DFT results

Calculations on holes in BaZnPF in P4/nmm, #129 with r2SCAN with spin–orbit coupling (remark: The undoped crystal's own electrons and holes change the coefficient by 10 μV/K or more up to 10¹⁸ per cm³ at 600 K and up to 10¹⁹ at 900 K, and the second set's often at heavier doping and lower temperature too. Those values hang on the gap, and on giving electrons and holes the same relaxation time. r2SCAN usually makes a gap too narrow. HSE06 gives these bands a gap of 1.19 eV) yield a S at carrier concentration 1e+18 cm⁻³ and T = 300 K of 590 μV/K, a S at carrier concentration 1e+19 cm⁻³ and T = 300 K of 393 μV/K, a S at carrier concentration 1e+20 cm⁻³ and T = 300 K of 206 μV/K and a S at carrier concentration 1e+21 cm⁻³ and T = 300 K of 45 μV/K. With r2SCAN with spin–orbit coupling, we obtain for electrons in Ba2ZrSnO6 in Fm-3m a S at carrier concentration 1e+18 cm⁻³ and T = 300 K of -488 μV/K, a S at carrier concentration 1e+19 cm⁻³ and T = 300 K of -292 μV/K, a S at carrier concentration 1e+20 cm⁻³ and T = 300 K of -120 μV/K and a S at carrier concentration 1e+21 cm⁻³ and T = 300 K of -42 μV/K.